DFT results

formula	symmetry	functional	result
Tl2ZnBr4	P2_1/m	r2SCAN	optical dielectric constant calculated with r2SCAN 4.18
Rb2AgMnF6	I4/mmm	r2SCAN+U	D_calc 4.59 g/cm^3; formation energy with respect to competing phases 9 meV per atom